* tetragonal GeO2(100) on a WSe2(0001) substrate: r²SCAN+rVV10 work of separation 0.32 J/m², shortest distance across 3.13 Å, interface dipole 0.56 eV
* CuS(0001) on an Ir(100) substrate: r²SCAN+rVV10 work of separation 2.95 J/m², shortest distance across 2.26 Å, contact potential -1.94 eV
* AlInP2(100) [zincblende (110)] on a Mg2Si(111) substrate: r²SCAN+rVV10 work of separation 0.907 J/m², shortest distance across 2.46 Å, interface dipole 1.55 eV
* Co2FeAl(111) on a Sm2O2S(0001) substrate: r²SCAN+rVV10 (remark: this method failed a lab check: work of separation) work of separation 2.49 J/m²
* Ir(111) coating on MoSi2(001): r²SCAN+rVV10 (remark: this method failed its lab check) work of separation 4.96 J/m², work of adhesion (at most twice the metal's surface energy) 4.96 J/m², contact angle 45 degrees
* BiTaO4(010) on a Ta3N5(001) substrate, fit 2: r²SCAN+rVV10 work of separation 1.49 J/m², shortest distance across 1.97 Å, interface dipole -0.934 eV
* NaCl(100) on a BaO2(001) substrate: r²SCAN+rVV10 work of separation 0.692 J/m², shortest distance across 2.34 Å, interface dipole 0.348 eV
* Pd(001) coating on PtCoO2(11−20): r²SCAN+rVV10 work of separation 2.51 J/m², work of adhesion (at most twice the metal's surface energy) 2.51 J/m², contact angle 79 degrees, spacing 1.95 Å
* TiN(100) on a MgO2H2(0001) substrate: r²SCAN+rVV10 (remark: this method failed a lab check: work of separation) work of separation 0.623 J/m²
* cubic CdS(111)B on a rhombohedral Al2O3(0001) substrate, fit 2: r²SCAN+rVV10 work of separation 1.10 J/m², shortest distance across 2.19 Å, interface dipole -0.723 eV
* Ba3P4(110) on an As2Se3(010) substrate: r²SCAN+rVV10 work of separation 0.627 J/m², shortest distance across 2.36 Å, interface dipole -1.78 eV
* Cr2AlC(0001) on a BaAgP(10-10) substrate: r²SCAN+rVV10 (remark: this method failed a lab check: work of separation) work of separation 2.31 J/m²
* AlSb(110) on a CdZnTe2(112) [zincblende (110)] substrate: r²SCAN+rVV10 work of separation 1.13 J/m², shortest distance across 2.62 Å, interface dipole 0.10 eV
* LuPd(100) on a TiO2(112) [I4_1/amd] substrate: r²SCAN+rVV10 (remark: this method failed a lab check: work of separation) work of separation 2.60 J/m²
* Cmcm YGe3(010) on R-3 BiI3(01-12): r²SCAN+rVV10 (remark: this method failed a lab check: work of separation) work of separation 1.47 J/m²
* TaSe3(10-1) on a CaTa4O11(11-20) substrate: r²SCAN+rVV10 (remark: this method failed a lab check: work of separation) work of separation 0.416 J/m²
* Ti5Si4(001) on a Ru(0001) substrate: r²SCAN+rVV10 work of separation 4.23 J/m², shortest distance across 2.20 Å, contact potential -1.48 eV
* Ti3InN(100) on a Ba2Nb5O9(001) substrate, fit 2: r²SCAN+rVV10 work of separation 1.92 J/m², shortest distance across 2.01 Å, contact potential 0.553 eV
* P63/mmc Mg(0001) on Cmcm V2B3(111): r²SCAN+rVV10 work of separation 2.41 J/m², shortest distance across 2.29 Å, contact potential -0.957 eV
* InN(11-20) on a SiSe2(010) substrate: r²SCAN+rVV10 work of separation 0.44 J/m², shortest distance across 2.98 Å, interface dipole 0.73 eV
* TiO2(112) [I4_1/amd] on a ZnGeAs2(100) substrate: r²SCAN+rVV10 work of separation 0.608 J/m², shortest distance across 1.81 Å, interface dipole 0.875 eV
* Mo2GaC(0001) on a Th3N4(0001) substrate: r²SCAN+rVV10 (remark: this method failed a lab check: work of separation) work of separation 2.97 J/m²
* TaO2(100) on a WC(11-20) substrate: r²SCAN+rVV10 work of separation 5.22 J/m², shortest distance across 2.12 Å, contact potential -0.331 eV
* CsAuCl3(001) on a WO3(001) substrate: r²SCAN+rVV10 work of separation 0.173 J/m², shortest distance across 3.11 Å, interface dipole -1.35 eV
* cubic NbN(100) on a CuGaO2(01-12) substrate: r²SCAN+rVV10 (remark: this method failed a lab check: work of separation) work of separation 2.01 J/m²
* BaTe2(101) on a MoO3(100) substrate: r²SCAN+rVV10 work of separation 0.70 J/m², shortest distance across 2.54 Å, interface dipole -2.54 eV
* AgAlTe2(101) on a CuInO2(01-12) substrate: r²SCAN+rVV10 work of separation 0.851 J/m², shortest distance across 1.80 Å, interface dipole 0.510 eV
* CuGaSe2(103) on a Sr3Sn2O7(001) substrate: r²SCAN+rVV10 work of separation 1.50 J/m², shortest distance across 1.83 Å, interface dipole 1.18 eV
* Ti5Si3(0001) on a LiZn(111) substrate: r²SCAN+rVV10 work of separation 2.70 J/m², shortest distance across 2.50 Å, contact potential -0.06 eV
* Y2O3(110) on a rhombohedral GeTe(11-20) substrate: r²SCAN+rVV10 work of separation 0.82 J/m², shortest distance across 1.84 Å, interface dipole -1.92 eV
* Ba2SnO4(001) on a CsF(100) substrate: r²SCAN+rVV10 work of separation 0.807 J/m², shortest distance across 2.71 Å, interface dipole 0.793 eV
* Ta2Se(001) on a La2O2Te(101) substrate: r²SCAN+rVV10 (remark: this method failed a lab check: work of separation) work of separation 0.501 J/m²